| compound | symmetry | system | method | remark | result |
|---|---|---|---|---|---|
| Zr3Si2 | P4/mbm | - | r²SCAN | - | Bader volume averaged over Zr sites 16.5 Å³; Bader volume averaged over Si sites 22.0 Å³ |
| tetragonal GeO2 | - | C_O defect | HSE06 | further charges may be stable | full width at half maximum of the emission band at 300 K for hole capture at charge -1 0.65 eV |
| Pb (001)/Ta-terminated TaN (0001) (tungsten carbide type) interface | - | - | r2SCAN+rVV10 | - | ideal work of separation 2.56 J m⁻²; adhesion energy Wad (capped at twice the metal's surface energy) 0.933 J m⁻²; Young's contact angle 0 degrees; metal–substrate distance 2.51 Å |
| C8H7BrO2 | P-1 | +2% biaxial strain in the (001) plane | HSE06+D3(BJ) | doubtful | hole effective mass (harmonic mean over directions) 3.688 m₀ |
| Ge31Sb30Se34S5 glass | - | - | r2SCAN with HSE06's shift | a learned potential made the glass; this method failed a lab check: Tauc gap, between like materials | calculated Tauc gap 0.540 eV |
| Y11Al2Ge8 | I4/mmm | - | r²SCAN | metallic, and in good metals electrons carry most of the heat | B/G 1.71; vl 5.02 km/s; shear wave velocity 2.88 km/s; mean sound velocity vm 3.20 km/s; Debye temperature (ΘD) 332 K; lower limit of lattice thermal conductivity 0.73 W/m-K |
| Cu3AsS3Se | I-42m | random alloy | HSE06 | - | calculated smallest direct band-gap energy Eg,dir 0.60 eV |
| monoclinic wolframite NbScO4(010) | - | terminated by 2 O over Sc, from the bulk band edges | r²SCAN | - | surface electron affinity 3.31 eV |
| Mn(0001) | P63/mmc | 9.9 Å film | r²SCAN | - | DOS within ~0.2 eV of EF 0.968 states/eV per atom |
| PdYSi3 | P2/m | - | r²SCAN | - | unscreened Drude plasma energy 3.93 eV; smallest principal Drude plasma energy ħω_p 2.48 eV; lowest volume plasmon energy Ep 17.11 eV; solar-weighted absorptance of an optically thick sample 46 %; luminous transmittance T_lum for a 10 nm thin film 25 %; spectral width of the indefinite-permittivity range 0.00 eV |
| NiZr2S4 | Cm | -3% uniaxial strain along [010] | SevenNet-0 (machine-learned potential) | - | E(ε) − E(0) 4.827 meV per atom; uniaxial stress (+ tensile, − compressive) -2.624 GPa |
| CsAgNpSe3 | Cmcm | - | r2SCAN+rVV10 | - | average volume per atom 29.9 Å³/atom |
| LaPtSb | F-43m | - | r2SCAN+rVV10 | - | energy above hull (E_hull) 55 meV per atom; energy of cohesion 5.65 eV atom⁻¹; D_calc 9.59 g/cm3; SOC-corrected formation energy -1.247 eV atom⁻¹ |
| AlMn2B2 MAB phase | Cmmm | +2% uniaxial strain along [100] | PBEsol | without LO-TO splitting | highest phonon wavenumber at q = 0 (without LO–TO splitting) 897 cm⁻¹ |
| Sc4Se3STe2 | C2 | - | r²SCAN | - | lowest zone-centre optic mode frequency (negative when imaginary) 31.25 cm⁻¹; mean high-frequency relative permittivity 9.359; directionally averaged long-wavelength refractive index 3.059 |
| InBiCa2S5 | Cmc21 | at 6 GPa | PBEsol | - | electron band mass 0.27 m₀ |
| Ta3S4 | C2/m | - | r²SCAN | metallic, and in good metals electrons carry most of the heat | B/G 1.70; vl 4.91 km/s; shear wave velocity 2.82 km/s; mean sound velocity vm 3.13 km/s; Debye temperature (ΘD) 359 K; lower limit of lattice thermal conductivity 0.87 W/m-K |
| Zn11Ca(110) | I41/amd | - | r²SCAN | - | surface energy per unit area 1.07 J m⁻² |
| NH4AmHP3O10 | P-1 | - | r2SCAN+rVV10 | - | americium site moment 5.47 μ_B |
| GaAuZr4N2 | P-6m2 | - | r²SCAN | - | plasma energy ħω_p 3.52 eV; Fermi velocity vF (rms) 4.48 ×10⁵ m/s; ρ0λ product 18.9 ×10⁻¹⁶ Ω m²; minimum plasma frequency 2.14 eV; max. plasma freq. 4.03 eV; ρλ along the most favorable axis 14.9 ×10⁻¹⁶ Ω m² |
| InPt3B | R-3m | - | r²SCAN | - | number of electrons in occupied 2p states per B atom 2.4; occupied B 2p band center relative to the Fermi level -5.62 eV |
| hexagonal Cr2AlC (10-10)/rutile RuO2 (100) stack | - | - | r2SCAN+rVV10 | - | ideal work of separation 2.60 J m⁻²; minimum interfacial distance 1.74 Å; work function of Cr2AlC minus that of RuO2 -1.37 eV |
| Ni5CuAl4 | P4/mmm | - | r²SCAN | - | plasma energy ħω_p 5.71 eV; Fermi velocity vF (rms) 5.98 ×10⁵ m/s; ρ0λ product 9.45 ×10⁻¹⁶ Ω m²; minimum plasma frequency 4.64 eV; max. plasma freq. 6.18 eV; ρλ along the most favorable axis 7.97 ×10⁻¹⁶ Ω m² |
| NbNi14Al | P4/mmm | - | r2SCAN + SOC | - | Nb orbital magnetic moment (spin quantization axis along c) -0.005 μ_B; local orbital moment on Nb for spin quantisation along the a axis -0.004 μ_B |